Computed values

formula, space group, system, method, result
monoclinic TcCuCa2O6, P21/c, -, r2SCAN+U, magnetic moment 0.00 Bohr magnetons per atom
alpha-gallium(III) nitride, -, complex of a Cd substitutional on Ga and the Li interstitial, DFT-r2SCAN, binding energy for (Cd_Ga–Li_i)× formed from Cd_Ga′ + Li_i• (positive = bound) 0.61 eV
SrSnO3/KNb0.75Ta0.25O3 heterojunction (substrate: SrSnO3(001)), -, -, a dielectric-dependent hybrid with spin–orbit coupling, barrier height for holes going from SrSnO3 to KNb0.75Ta0.25O3 -0.695 eV; calculated energy gap of SrSnO3 4.281 eV; calculated energy gap of KNb0.75Ta0.25O3 2.920 eV
Cu3Ta7O19, P63/m, -, DFT-r2SCAN, ν of the strongest IR band 483 cm⁻¹; integrated IR intensity (strongest peak) 9964 km/mol; total IR intensity 47448 km/mol; wavenumber of the highest-lying longitudinal polar phonon 997 cm⁻¹